{"formula": "cubic HfFeSb", "sg": "F-43m", "xc": "r²SCAN", "formation energy [eV atom⁻¹]": -0.33}
{"formula": "tetragonal PtCu4(001)", "sg": "I4/m", "case": "3.7 Å film", "xc": "GGA-PBEsol", "work function Φ [eV]": 5.06}
{"formula": "trigonal In3Al3P4As2", "sg": "P3m1", "case": "V_{P}^× (site 3 of 4), 36-atom cell, from the pure elements", "xc": "SevenNet-l3i5 (machine-learned potential)", "formation enthalpy [eV]": 2.92}
{"formula": "rhombohedral Zn3In2Te6", "sg": "R3", "case": "electrons in the conduction band", "xc": "r²SCAN+SOC", "peak thermoelectric power factor per relaxation time at 300 K [×10¹⁰ W/(m K² s)]": 17, "peak thermoelectric power factor per relaxation time at 600 K [×10¹⁰ W/(m K² s)]": 39, "peak thermoelectric power factor per relaxation time at 900 K [×10¹⁰ W/(m K² s)]": 54}
{"formula": "monoclinic C17H11CoN3O4", "sg": "Pc", "xc": "r²SCAN+rVV10", "band-gap shift per unit pressure [meV/GPa]": -34.6, "theoretical volume deformation potential of the band gap a_V [eV]": 0.69, "theoretical direct band gap deformation potential ∂E_g,dir/∂ln V [eV]": 0.69, "d ln M/d ln V": -0.01, "bulk modulus (K) [GPa]": 20.0}
{"formula": "tetragonal Cs2Rh2Cu4P5", "sg": "I4/mmm", "xc": "r²SCAN", "net magnetic moment μ [μB/atom]": 0.00}
{"formula": "rhombohedral NaRuCl6", "sg": "R-3m", "xc": "r²SCAN+rVV10", "Ru 4d orbital occupancy per atom": 6.0, "VBM-referenced center of mass of the occupied Ru 4d partial DOS [eV]": -3.78, "Cl 3p orbital occupancy per atom": 5.3, "VBM-referenced center of mass of the occupied Cl 3p partial DOS [eV]": -1.68}
{"formula": "In3NAs2", "sg": "P3m1", "case": "-3% uniaxial strain along [0001]", "xc": "v2-sregTM", "density of states within about 0.2 eV of the Fermi energy [states/eV per atom]": 0.104}
{"formula": "AlSb(110) (F-43m) covered by ScNiBi(110) (F-43m)", "xc": "r²SCAN+rVV10 with HSE06 band edges", "E_v(ScNiBi) - E_v(AlSb) [eV]": 1.14, "E_c(ScNiBi) - E_c(AlSb) [eV]": -0.212}
{"formula": "tetragonal La2MgTe4", "sg": "I-42d", "xc": "r²SCAN+rVV10", "atomic volume [Å³/atom]": 31.4}
{"formula": "orthorhombic Zn2VN3", "sg": "Cmc2_1", "xc": "r²SCAN", "formation energy [eV atom⁻¹]": -0.59}
{"formula": "tetragonal La2CoIr3Ge4", "sg": "P-4m2", "xc": "r²SCAN", "density of states at the Fermi level with spin-orbit coupling [per eV per atom]": 0.51}
{"formula": "tetragonal InAlMoO6", "sg": "P4_2nm", "xc": "r²SCAN", "electron DOS effective mass [m_0]": 1.3, "conduction-band effective DOS at 300 K [per cm³]": 3.7e+19, "splitting between the lowest and second-lowest conduction bands [eV]": 0.69, "hole effective mass [m_0]": 1.9, "hole DOS mass m_dh [m_0]": 1.8, "effective density of states for holes at T = 300 K [per cm³]": 6.2e+19}
{"formula": "trigonal Ba6N3H2Cl", "sg": "P-3m1", "xc": "HSE", "theoretical minimum vertical gap between the valence and conduction bands [eV]": 1.94, "theoretical band gap with SOC [eV]": 1.93}
{"formula": "β-MgCl2", "xc": "r²SCAN+rVV10", "magnitude of the Cl quadrupole coupling constant [MHz]": 4.40, "frequency of the uppermost Cl NQR line [MHz]": 2.20}
{"formula": "α-Al2O3", "sg": "R-3c", "case": "N_{O}-Zn_{Al} associate", "xc": "HSE", "metastable (+/2+) defect level above the top of the valence band [eV]": 1.77, "metastable (+/2+) defect level below the bottom of the conduction band [eV]": 6.34, "metastable (0/+) defect level above the top of the valence band [eV]": 1.54, "metastable (0/+) defect level below the bottom of the conduction band [eV]": 6.56}
{"formula": "monoclinic NaCrP2S7", "sg": "C2", "xc": "r²SCAN shifted to the HSE06 gap", "refractive index n (λ → ∞)": 2.26, "electronic contribution to the dielectric constant": 5.09, "589 nm refractive index": 2.38, "birefringence in the long-wavelength limit": 0.185, "589 nm birefringence": 0.240, "Abbe number": 12}
{"formula": "monoclinic MgV2Se4", "sg": "C2/m", "xc": "r²SCAN", "energy above the ground-state hull [meV atom⁻¹]": 11, "E_coh per atom [eV atom⁻¹]": 4.15, "calculated density [g cm⁻³]": 5.10}
{"formula": "BaScMgSn2", "sg": "I-4m2", "case": "119Sn Mössbauer spectrum", "xc": "r²SCAN", "tin isomer shift referenced to SnO2 or CaSnO3 [mm/s]": 1.92, "QS(Sn) [mm/s]": 1.86, "EFG tensor eigenvalue V_zz for Sn [×10²¹ V/m²]": -20.2, "electric field gradient asymmetry η at the tin nucleus": 0.84}
{"formula": "amorphous La2Si2O7", "case": "P on Si's site", "xc": "HSE", "remark": "this method failed its lab check; a learned potential made the glass", "σ of ε(+1/-1) − E_VBM over sites [eV]": 0.23}
{"formula": "Sr3Ru4Ga4", "sg": "I-43m", "xc": "r²SCAN", "theoretical E_g [eV]": 0.00}
{"formula": "tetragonal Ba2YFe3O8", "sg": "P4/mmm", "xc": "r²SCAN+U", "energy above the ground-state hull [meV atom⁻¹]": 1, "calculated density [g cm⁻³]": 6.00}
{"formula": "ilmenite NiTiO3", "case": "V_{O}^×, O-rich", "xc": "r²SCAN+U", "change in total magnetic moment [μ_B]": 0.0}
{"formula": "Hf4PdCuP2", "sg": "Pm", "xc": "r²SCAN", "mean ε2 over 800–2500 nm (interband only, no Drude term)": 31}